Calculated properties

* tetragonal PbSnZnSe3 (I4mm, no. 107), at p = 2 GPa: r2SCAN+rVV10 (remark: doubtful: the average over energy may be far from the value at the Fermi level itself, and can even change the other way) density of electronic states g(E) within roughly 0.2 eV on either side of the Fermi level 0.100 states/eV per atom
* tetragonal Sr2ScIr4Sn3 (P-4m2, no. 115): r²SCAN Bader volume averaged over Sr sites 18.5 Å3, Bader volume averaged over Sc sites 11.5 Å3, Bader volume averaged over Ir sites 27.5 Å3, Bader volume averaged over Sn sites 20.8 Å3